DFT results

According to PBEsol, monoclinic InCdZnNaS4 in Cm has an average distance from Cd to its 4 nearest neighbors of 2.544 Å and an average distance from Zn to its 4 nearest neighbors of 2.374 Å.